[HSE06 hybrid DFT] CaC2N2Se2 in C2/c: highest zone-centre vibration of the computed cell = 2123 cm⁻¹
[DFT (PBEsol)] ZrSi2C3 in Imm2: highest zone-centre vibration of the computed cell = 789.4 cm⁻¹
[MACE-MPA-0 (machine-learned potential)] La3Au2Zn in P4/mmm: highest zone-centre vibration of the computed cell = 107.4 cm⁻¹
[r2SCAN meta-GGA] InKP2S6 in Imm2: highest zone-centre vibration of the computed cell = 649.6 cm⁻¹, energy of mixing from InPS3 and KPS3 in the Immm structure = -3.276 meV/atom